{"formula": "Na3Sr3AsSb2", "sg": "P-62m", "xc": "r2SCAN meta-GGA", "mh* (harmonic average over directions) [m_0]": 0.293}
{"formula": "CrFCl₂", "sg": "Immm", "case": "+1% (001) biaxial strain", "xc": "rev-vdW-DF2", "mh* (harmonic average over directions) [m_0]": 3.324, "maximum atom-resolved spin moment [μB]": 2.831, "strain energy Es [meV atom⁻¹]": 1.678, "average in-plane stress (tensile positive) [GPa]": 1.624}
{"formula": "Zn₂ScAl₃O₈", "sg": "R-3m", "xc": "r²SCAN+D3(BJ)-ATM", "mh* (harmonic average over directions) [m_0]": 1.327}
{"formula": "CdTlAs3O6", "sg": "R3", "xc": "r2SCAN meta-GGA", "remark": "doubtful", "mh* (harmonic average over directions) [m_0]": 1.221}
{"formula": "BaCaAl4Se4Te4", "sg": "C222", "case": "+0.75% uniaxial strain along [010]", "xc": "r2SCAN meta-GGA", "mh* (harmonic average over directions) [m_0]": 0.633, "strain energy Es [meV atom⁻¹]": 0.179, "uniaxial stress σ (positive in tension) [GPa]": 0.269}
{"formula": "In₅GaAs₂P₄", "sg": "C2", "xc": "DFT-LDA", "mh* (harmonic average over directions) [m_0]": 0.069}
{"formula": "BaSrBi4O12", "sg": "C2/m", "case": "-1.6% biaxial strain in the (001) plane", "xc": "r2SCAN meta-GGA", "remark": "doubtful", "mh* (harmonic average over directions) [m_0]": 4.337}
{"formula": "Be₂Cd₃S₃Se₂", "sg": "R3m", "xc": "DFT (PBEsol)", "mh* (harmonic average over directions) [m_0]": 0.333, "isotropic shear modulus μ (Hill approximation) [GPa]": 19.49, "Young's modulus (Voigt–Reuss–Hill average) [GPa]": 52.93, "elastic stiffness constant C11 [GPa]": 79.54, "elastic stiffness constant C12 [GPa]": 44.21}